Calculated properties

Compound; Symmetry; Method; ρλ figure of merit along the worst transport axis [×10⁻¹⁶ Ω m²]; Current spin polarization [%]
Y4IrSi3; Pmm2; r2SCAN; 51.3; 13